Simulation summary

* Na₂NiSiO₄ (space group Pc, monoclinic): r2SCAN+U elastic shear modulus 16 GPa, Young's modulus 46 GPa
* KCaCrBr₆ (space group P3̄1c, trigonal): r2SCAN+U+rVV10 shifted to the HSE06 gap optical absorption edge at 1 μm⁻¹ (direct transitions only) 3.35 eV, calculated absorption onset energy minus bandgap 0.02 eV, optical absorption edge at 10 μm⁻¹ (direct transitions only) 3.51 eV, α at 589 nm (direct transitions only) 0.00 per μm, ideal solar conversion efficiency of a 0.5 micron thick PV cell without phonon-assisted absorption 2.0 %
* Li₂Si₃O₇ (space group Pbcm, orthorhombic), +0.8% uniaxial strain along [100]: HSE distance from O to its farthest first-shell neighbor 1.657 Å, mean transverse strain ε_trans -0.201 %
* HgMn₄Br₈ (space group R3̄m, rhombohedral): r2SCAN+U+rVV10 effective density of states at the valence band edge at room temperature 1e+20 cm^-3, energy offset ΔE to the next same-spin valence band 0.67 eV, energy spacing ΔE between the α- and β-spin valence-band tops 0.17 eV
* Si₀.₈₃P₀.₁₇O₂.₀₈ glass: r2SCAN+rVV10 (remark: a learned potential made the glass) mass per unit volume 2.33 g/cm³
* CaMg₃ (space group Cmcm, orthorhombic): r²SCAN resistivity–mean free path product along the worst axis 16.6 ×10⁻¹⁶ Ω m²
* SiPN₃ (space group P2₁, monoclinic): r2SCAN+rVV10 elastic shear modulus 116 GPa, Young's modulus 274 GPa
* Lu2InSn3O6 (space group C2/m), -3% biaxial strain in the (010) plane, other dimensions held: r²SCAN avg. NN distance r_NN 2.177 Å, d_min(O–first shell) 2.147 Å, distance from O to its farthest first-shell neighbor 2.218 Å
* In₄GaAs₃Sb₂ (space group R3m, rhombohedral): LDA calculated E_gap 0.0 eV
* Pr₂IrPt₃ (space group R3̄m, rhombohedral): r²SCAN theoretical density 15.11 g/cm³, formation energy with respect to competing phases 20 meV atom⁻¹, total DOS at the Fermi energy 0.79 per eV per atom
* As₀.₄₆Se₀.₃₃Si₀.₂₁ glass: r2SCAN with HSE06's shift (remark: a learned potential made the glass) optical constant n at 1550 nm 2.786
* Ca₈Ir₂Cu (space group Cm, monoclinic): r²SCAN N(E_F) with SOC 0.46 per eV per atom, cohesive energy including spin-orbit coupling 3.20 eV/atom
* LiLa₂CuO₂S₂ (space group P4̄m2, tetragonal): r²SCAN ΔE(VB1–VB2) 0.00 eV
* beta-V₂O₅(001) surface (space group P2₁/m, monoclinic): r2SCAN+D4 surface ionisation energy 9.1 eV
* Rh₂Ga₉ (space group Pc, monoclinic): r²SCAN N_4d(E_F) of Rh in states/(eV·Rh atom) 0.19, N_4s(E_F) of Ga in states/(eV·Ga atom) 0.048, N_4p(E_F) of Ga in states/(eV·Ga atom) 0.17
* Sb₂Se (space group P3̄m1, trigonal): r2SCAN+rVV10 vibrational free energy at 50 K 17 meV atom⁻¹, vibrational free energy at 100 K 10 meV atom⁻¹, vibrational free energy at 200 K -20 meV atom⁻¹, vibrational free energy at 298 K -62 meV atom⁻¹, vibrational free energy at 600 K -235 meV atom⁻¹, vibrational free energy at 1000 K -525 meV atom⁻¹
* Na₃PaNp₂S₆ (space group C2/m, monoclinic): r²SCAN net magnetization 0.8 μB/atom
* BaAlSnH, (11-20) film, about 11 Å thick (on the ordered crystal's own axes), with F for the outermost H: WC EA 3.2 eV
* Ta3HfW2 (space group P4/mmm): HSE mean density of states in a window of roughly ±0.2 eV centred on E_F 0.827 states/eV per atom, Hill-averaged shear modulus G_H 58.97 GPa, aggregate Young's modulus Y (VRH) 161.1 GPa, c11 328.5 GPa, c12 139.6 GPa, c13 146.3 GPa
* Rb₃CuO₂F₂(011) surface (space group Pmma, orthorhombic): r2SCAN+rVV10 surface energy σ 0.2 J/m^2
* La₂AgAu₃Sn₄ (space group P4̄m2, tetragonal): r²SCAN Au 5d orbital occupancy per atom 9.6, mean energy of the filled gold 5d states measured from the Fermi level -5.24 eV, Sn 5s orbital occupancy per atom 1.5, mean energy of the filled tin 5s states measured from the Fermi level -7.64 eV, Sn 5p orbital occupancy per atom 2.9, mean energy of the filled tin 5p states measured from the Fermi level -3.19 eV
* Bi-IV (space group Cmce, orthorhombic): PBEsol + spin-orbit coupling TCR at room temperature 0.34 % per K, ρ(77 K) 41 uOhm cm, lowest 8 nm nanowire resistivity among the three axes at room temperature 160 uOhm cm, current-weighted carrier mean free path ℓ (300 K) 1.3 nm, Drude scattering time τ at room temperature 1.8 fs, Wiedemann–Franz estimate of κ_e at room temperature 4.4 W m-1 K-1
* SnPb₃Ge₂Si₂ (space group C2, monoclinic): r²SCAN mean density of states in a window of roughly ±0.4 eV centred on E_F 0.136 states/eV per atom, ΔH_mix relative to Sn₂GeSi (I212121) and Pb₂GeSi (I212121) 0.979 meV atom⁻¹
* Sr₆CaZr(BO₃)₆ (space group R3̄, rhombohedral), negative charge carriers (e⁻): r2SCAN + spin-orbit coupling (remark: The electrons are so heavy that they may hop rather than move in bands, which the calculation assumes) peak relaxation-time-normalized power factor at room temperature 2.1 ×10¹⁰ W/(m K² s), peak relaxation-time-normalized power factor at 600 K 1.8 ×10¹⁰ W/(m K² s), peak relaxation-time-normalized power factor at 900 K 1.4 ×10¹⁰ W/(m K² s)